{"formula": "NpNi2Ge2", "sg": "P4/mmm", "case": "under uniaxial strain of +1.5% in the [001] direction, other dimensions fixed", "xc": "DFT (PBEsol)", "remark": "doubtful", "shortest bond length from Ni to its first coordination sphere [Å]": 2.338, "longest Ni bond length in the first coordination shell [Å]": 2.349}